Computed values

[r2SCAN+rVV10] SrCd2As2 (P-3m1), (10-12) surface, ending in As over Cd: direction-averaged surface stress (tensile positive) = 0.2 N/m
[r2SCAN] Sc2Te (Pnma), (100) face, top layer Te, then Sc: direction-averaged surface stress (tensile positive) = 0.1 N/m
[r2SCAN] UCu2Si2 (I4/mmm), (103) face, top layer Cu, then Si: direction-averaged surface stress (tensile positive) = 1.0 N/m
[r2SCAN+rVV10] ScTeSe (Cmcm), (021) face, top layer Se, then Te: direction-averaged surface stress (tensile positive) = 1.0 N/m
[r2SCAN] Ba3Ge5 (Cmcm), (110) face, top layer Ge, then Ge and 2 Ba: direction-averaged surface stress (tensile positive) = 0.0 N/m
[r2SCAN] SrPdGa3 (Cmcm), (001) face, top layer half a layer of Ga, then SrPdGa: direction-averaged surface stress (tensile positive) = 0.6 N/m
[r2SCAN] LaPdAl2 (Cmcm), (100) face, top layer LaPdAl2, then LaPdAl2: direction-averaged surface stress (tensile positive) = 1.6 N/m
[r2SCAN] BaRhIn2 (Cmcm), (010) face, top layer Ba, then 2 In: direction-averaged surface stress (tensile positive) = 0.8 N/m
[r2SCAN] lithium hexafluorozirconate (P-31m), (0001) face, top layer half a layer of Li, then 3 F: direction-averaged surface stress (tensile positive) = -1.3 N/m
[r2SCAN] CaMg2Rh (Pnma), (100) face, top layer 2 Mg, then Rh: direction-averaged surface stress (tensile positive) = 0.4 N/m
[r2SCAN+rVV10] stannite Cu2HgSiTe4 (I-42m), (101) surface, ending in half a plane of Hg over Te: direction-averaged surface stress (tensile positive) = -0.1 N/m
[r2SCAN] Ti6C3N2 (C2/m), (001) face, top layer half a layer of N, then 3 Ti: direction-averaged surface stress (tensile positive) = 0.0 N/m
[r2SCAN] BaPt2InSn (P21/m), (010) surface, ending in BaPt2InSn over BaPt2InSn: direction-averaged surface stress (tensile positive) = 1.4 N/m
[r2SCAN] NdCuGe2 (Cmcm), (001) face, top layer NdCuGe2, then NdCuGe2: direction-averaged surface stress (tensile positive) = 1.6 N/m
[r2SCAN] 9R-BaRuO3 (R-3m), (10-14) surface, ending in half a plane of O over Ru: direction-averaged surface stress (tensile positive) = 1.0 N/m
[r2SCAN] SrAg2 (Imma), (011) surface, ending in Ag over SrAg: direction-averaged surface stress (tensile positive) = 0.3 N/m